Simulation summary

barium manganese fluoride (BaMn₂F₆) (space group P3̄1m) by r2SCAN+U => volume of the conventional unit cell (Z = 1) 150.5 Å³
barium titanium phosphide (BaTiP₂) (space group R3̄m) by r2SCAN+SOC => volume of the conventional unit cell (hexagonal axes) 273.4 Å³, number of formula units Z 3
MgTiN2 (space group R-3m) by B3PW91 => volume of the conventional unit cell (hexagonal axes) 116.7 Å³, number of atoms in the cell 12
ZrFe2Zn20 (space group Fd-3m) by WC => volume of the conventional unit cell 2544 Å³, number of atoms in the cell 184, volume per atom 13.83 Å³
intermetallic RhPt₂Ag (space group P4/mmm) by r²SCAN => volume of the conventional unit cell (Z = 1) 61.76 Å³, volume per atom 15.44 Å³
Ba₄Mg₄As₃PO₂ (space group Amm2) by HSE06 => volume of the conventional unit cell (28 atoms) 651.6 Å³
intermetallic Fe₂CoPt (space group R3m) by PBE => volume of the conventional unit cell (hexagonal axes, Z = 3) 155.4 Å³
Cd₂SnSiAs₄ (space group I4̄) by r2SCAN+rVV10 => volume of the conventional unit cell 412.2 Å³, number of atoms in the cell 16